According to r2SCAN, monoclinic Ga2O6TeZn [C2/c, #15] has a frequency of the highest polar LO mode of 787 cm-1.
At the r2SCAN and r2SCAN+rVV10 level, orthorhombic ordered BaTe0.75Se0.25 [Cmmm, #65] shows a frequency of the highest polar LO mode of 150 cm-1.
According to PBEsol+U, Sr2CuO3 [Immm] has a frequency of the highest polar LO mode of 574 cm-1.
According to r2SCAN and r2SCAN+rVV10, γ-In2Se3 has a frequency of the highest polar LO mode of 241 cm-1.
According to r2SCAN, half-Heusler CoNbSn has a frequency of the highest polar LO mode of 316 cm-1.
According to r2SCAN and r2SCAN+rVV10, monoclinic ordered CaTe0.75S0.25 [P2/c, #13] has a frequency of the highest polar LO mode of 265 cm-1.
At the r2SCAN and HSE06 level, orthorhombic Cu2LiO2 [Pnma, #62] shows a frequency of the highest polar LO mode of 654 cm-1.
At the r2SCAN+U and HSE06 level, orthorhombic NbO4V [Cmm2, #35] shows a frequency of the highest polar LO mode of 822 cm-1.
According to r2SCAN, orthorhombic BaF5Ga [P212121, #19] has a frequency of the highest polar LO mode of 595 cm-1.
At the r2SCAN+U and HSE06 level, monoclinic MnO8Ta2Zn2 [C2/c, #15] shows a frequency of the highest polar LO mode of 847 cm-1.
At the r2SCAN and r2SCAN+rVV10 level, orthorhombic LaTe3Y [Cmcm, #63] shows a frequency of the highest polar LO mode of 210 cm-1.
At the r2SCAN level, tetragonal As2CaO8Zr [I-4m2, #119] shows a frequency of the highest polar LO mode of 955 cm-1.
According to r2SCAN and r2SCAN+rVV10, triclinic Ag2SSe3SnSr [P1, #1] has a frequency of the highest polar LO mode of 354 cm-1.
According to r2SCAN and r2SCAN+rVV10, hexagonal MoSeTe3W [P-6m2, #187] has a frequency of the highest polar LO mode of 296 cm-1.
At the r2SCAN and r2SCAN+rVV10 level, BaSc2Te4 [Pnma] shows a frequency of the highest polar LO mode of 250 cm-1.
At the r2SCAN and r2SCAN+rVV10 level, tetragonal Ga2Se5 [I4/m, #87] shows a frequency of the highest polar LO mode of 271 cm-1.
According to r2SCAN and PBEsol+U, MgAlCrS4 [Imma] has a frequency of the highest polar LO mode of 438 cm-1.
At the r2SCAN and r2SCAN+rVV10 level, Sr3SiO [Pnma] shows a frequency of the highest polar LO mode of 374 cm-1.
At the r2SCAN+U and HSE06 level, Y2NiTiO6 [P21/c] shows a frequency of the highest polar LO mode of 716 cm-1.
According to r2SCAN, β-B5LaO9 has a frequency of the highest polar LO mode of 1488 cm-1.
At the r2SCAN level, cubic ordered Cd0.125Zn0.875Se [F-43m, #216] shows a frequency of the highest polar LO mode of 243 cm-1.
According to r2SCAN and r2SCAN+rVV10, C7H5KO5S [P-1] has a frequency of the highest polar LO mode of 3211 cm-1.
At the r2SCAN and HSE06 level, GaMoSbO6 [P42nm] shows a frequency of the highest polar LO mode of 764 cm-1.
According to r2SCAN, monoclinic Ag2In2S5Zn [Cm, #8] has a frequency of the highest polar LO mode of 354 cm-1.